DFT results

At the DFT-r2SCAN level, Mn3Sn2 in R-3m shows a plasma energy of 1.84 eV, an rms Fermi velocity ⟨v_F²⟩^(1/2) of 1.93 ×10⁵ m/s, a resistivity–mean free path product (ρλ) of 30.8 ×10⁻¹⁶ Ω m², a plasma frequency along the direction where it is lowest of 1.79 eV, a ħω_p (max) of 1.86 eV and a ρλ product along the best axis of 29.7 ×10⁻¹⁶ Ω m². At the DFT-r2SCAN level, Rh3In2S2 in R-3m shows a plasma energy of 3.06 eV, an rms Fermi velocity ⟨v_F²⟩^(1/2) of 3.73 ×10⁵ m/s, a resistivity–mean free path product (ρλ) of 20.4 ×10⁻¹⁶ Ω m², a plasma frequency along the direction where it is lowest of 3.05 eV, a ħω_p (max) of 3.07 eV and a ρλ product along the best axis of 20.0 ×10⁻¹⁶ Ω m². At the DFT-r2SCAN level, orthorhombic BaPtIn4 in Pmma, orthorhombic shows a plasma energy of 3.64 eV, an rms Fermi velocity ⟨v_F²⟩^(1/2) of 6.95 ×10⁵ m/s, a resistivity–mean free path product (ρλ) of 27.2 ×10⁻¹⁶ Ω m², a plasma frequency along the direction where it is lowest of 3.36 eV, a ħω_p (max) of 3.86 eV and a ρλ product along the best axis of 25.4 ×10⁻¹⁶ Ω m². At the DFT-r2SCAN level, monoclinic Ca3Ni2Ge4 in C2/m, monoclinic shows a plasma energy of 3.88 eV, an rms Fermi velocity ⟨v_F²⟩^(1/2) of 5.51 ×10⁵ m/s, a resistivity–mean free path product (ρλ) of 19.3 ×10⁻¹⁶ Ω m², a plasma frequency along the direction where it is lowest of 1.68 eV, a ħω_p (max) of 5.25 eV and a ρλ product along the best axis of 11.1 ×10⁻¹⁶ Ω m². According to DFT-r2SCAN, tetragonal SrAu2GaAl in P4/nmm, tetragonal has a plasma energy of 5.16 eV, an rms Fermi velocity ⟨v_F²⟩^(1/2) of 7.18 ×10⁵ m/s, a resistivity–mean free path product (ρλ) of 13.6 ×10⁻¹⁶ Ω m², a plasma frequency along the direction where it is lowest of 3.29 eV, a ħω_p (max) of 5.88 eV and a ρλ product along the best axis of 10.6 ×10⁻¹⁶ Ω m². At the DFT-r2SCAN level, Pr2Ni7P4 in Pmn21 shows a plasma energy of 1.94 eV, an rms Fermi velocity ⟨v_F²⟩^(1/2) of 1.98 ×10⁵ m/s, a resistivity–mean free path product (ρλ) of 28.2 ×10⁻¹⁶ Ω m², a plasma frequency along the direction where it is lowest of 1.37 eV, a ħω_p (max) of 2.36 eV and a ρλ product along the best axis of 19.1 ×10⁻¹⁶ Ω m². At the DFT-r2SCAN level, monoclinic MnPd12Au5 in C2/m, monoclinic shows a plasma energy of 5.09 eV, an rms Fermi velocity ⟨v_F²⟩^(1/2) of 4.18 ×10⁵ m/s, a resistivity–mean free path product (ρλ) of 10.9 ×10⁻¹⁶ Ω m², a plasma frequency along the direction where it is lowest of 4.90 eV, a ħω_p (max) of 5.28 eV and a ρλ product along the best axis of 9.83 ×10⁻¹⁶ Ω m². At the DFT-r2SCAN level, orthorhombic ZrVAs in Pnma, orthorhombic shows a plasma energy of 1.24 eV, an rms Fermi velocity ⟨v_F²⟩^(1/2) of 2.07 ×10⁵ m/s, a resistivity–mean free path product (ρλ) of 73.8 ×10⁻¹⁶ Ω m², a plasma frequency along the direction where it is lowest of 1.12 eV, a ħω_p (max) of 1.42 eV and a ρλ product along the best axis of 61.4 ×10⁻¹⁶ Ω m². According to DFT-r2SCAN, hexagonal Hf3Zr3IrSb2 in P-62m, hexagonal has a plasma energy of 3.40 eV, an rms Fermi velocity ⟨v_F²⟩^(1/2) of 4.01 ×10⁵ m/s, a resistivity–mean free path product (ρλ) of 17.8 ×10⁻¹⁶ Ω m², a plasma frequency along the direction where it is lowest of 1.83 eV, a ħω_p (max) of 5.28 eV and a ρλ product along the best axis of 7.67 ×10⁻¹⁶ Ω m². According to DFT-r2SCAN, monoclinic Ca3Cu4Ga2 in C2/m, monoclinic has a plasma energy of 3.80 eV, an rms Fermi velocity ⟨v_F²⟩^(1/2) of 4.55 ×10⁵ m/s, a resistivity–mean free path product (ρλ) of 17.8 ×10⁻¹⁶ Ω m², a plasma frequency along the direction where it is lowest of 3.01 eV, a ħω_p (max) of 4.46 eV and a ρλ product along the best axis of 12.8 ×10⁻¹⁶ Ω m². According to DFT-r2SCAN, monoclinic La3U2Tc4 in C2/m, monoclinic has a plasma energy of 2.02 eV, an rms Fermi velocity ⟨v_F²⟩^(1/2) of 1.98 ×10⁵ m/s, a resistivity–mean free path product (ρλ) of 26.2 ×10⁻¹⁶ Ω m², a plasma frequency along the direction where it is lowest of 1.69 eV, a ħω_p (max) of 2.37 eV and a ρλ product along the best axis of 20.0 ×10⁻¹⁶ Ω m². According to DFT-r2SCAN, monoclinic Pd8Sb2S in C2/m, monoclinic has a plasma energy of 3.63 eV, an rms Fermi velocity ⟨v_F²⟩^(1/2) of 4.87 ×10⁵ m/s, a resistivity–mean free path product (ρλ) of 19.1 ×10⁻¹⁶ Ω m², a plasma frequency along the direction where it is lowest of 2.54 eV, a ħω_p (max) of 4.34 eV and a ρλ product along the best axis of 14.4 ×10⁻¹⁶ Ω m². According to DFT-r2SCAN, triclinic Mg5Al in P1, triclinic has a plasma energy of 6.84 eV, an rms Fermi velocity ⟨v_F²⟩^(1/2) of 10.0 ×10⁵ m/s, a resistivity–mean free path product (ρλ) of 11.3 ×10⁻¹⁶ Ω m², a plasma frequency along the direction where it is lowest of 6.49 eV, a ħω_p (max) of 7.24 eV and a ρλ product along the best axis of 10.2 ×10⁻¹⁶ Ω m².